We ran r2SCAN+rVV10 with HSE06 band edges on Al on Zn's site in La3ZnGaSe7 (P63) (in the growth that favours it most) and found that its formation energy with Fermi level in mid gap is 0.92 eV.
When substitutional N on the O site in Ti(SeO3)2 (P21/c) (Wyckoff 4e, fractional coordinates (0.26, 0.16, 0.17), defect formation energy minimized over allowed chemical potentials) is calculated with r2SCAN with HSE06 band edges (remark: further charges may be stable), the formation energy with Fermi level in mid gap is 4.04 eV.
When substitutional O on the Se site in Te2Se (P63mc) (at the defect's most favorable μ limit) is calculated with r2SCAN+rVV10 with HSE06 band edges, the formation energy with Fermi level in mid gap is 0.87 eV.
We ran r2SCAN with HSE06 band edges on a Zn vacancy defect in Cu6Zn3As4S12 (R3) (at the defect's most favorable μ limit) (remark: further charges may be stable) and found that its formation energy with Fermi level in mid gap is -0.13 eV.
When N on O's site in rock-salt BaO (Fm-3m) (in the growth that favours it most) is calculated with r2SCAN with HSE06 band edges, the formation energy with Fermi level in mid gap is 1.24 eV.
We ran r2SCAN with HSE06 band edges on interstitial H in SrSnS3 (Pnma) (in the growth that favours it most) (remark: further charges may be stable) and found that its formation energy with Fermi level in mid gap is 0.76 eV.
When Sb on Ge's site in GeSiS4 (I-4) (in the growth that favours it most) is calculated with r2SCAN with HSE06 band edges, the formation energy with Fermi level in mid gap is 1.13 eV.
When substitutional C on the O site in Rb2Cd(SeO3)2 (R-3m) (at the defect's most favorable μ limit) is calculated with r2SCAN with HSE06 band edges (remark: further charges may be stable), the formation energy with Fermi level in mid gap is 1.89 eV.